Computed values

- Ga₂Sr₃ (C2/c, No. 15): DFT-r2SCAN first-neighbor distance r(Ga–Ga) 2.56 angstrom, nearest-neighbour bond length d(Sr–Ga) 3.29 angstrom
- InLa₄Mg (C2/m, No. 12): DFT-r2SCAN nearest-neighbour bond length d(La–In) 3.42 angstrom, nearest-neighbour bond length d(La–Mg) 3.44 angstrom